{"formula": "CaMgAu4", "sg": "F-43m, #216", "xc": "DFT-PBEsol", "unit cell volume [Å³]": 472.0, "number of atoms in the cell": 24}
{"formula": "T′-phase samarium cuprate", "xc": "MACE-MPA-0 (machine-learned potential)", "unit cell volume [Å³]": 187.0, "number of atoms in the cell": 14}
{"formula": "Ba2Hf3O8", "sg": "C2/m, #12", "xc": "MACE-MPA-0 (machine-learned potential)", "unit cell volume (26 atoms) [Å³]": 434.3}
{"formula": "Ta2Ni3PdAu2", "sg": "C222, #21", "xc": "EAM (force field)", "unit cell volume (Z = 2) [Å³]": 236.7}
{"formula": "CdSnO2", "sg": "P4/nmm, #129", "xc": "rev-vdW-DF2", "unit cell volume [Å³]": 143.2, "number of formula units Z": 2}
{"formula": "ZrV4N5", "sg": "Immm, #71", "xc": "DFT-PBEsol", "unit cell volume (Z = 2) [Å³]": 184.5, "volume per atom [Å³]": 9.224}
{"formula": "δ′-niobium nitride", "sg": "P63/mmc, #194", "xc": "PET-OMAD-S (machine-learned potential)", "unit cell volume [Å³]": 41.81, "number of formula units Z": 2}
{"formula": "PtNi3", "sg": "P2/m", "xc": "MEAM (force field)", "remark": "doubtful: it relaxed to a cell whose proportions differ from the given one's by over 8%", "unit cell volume (Z = 1) [Å³]": 49.51}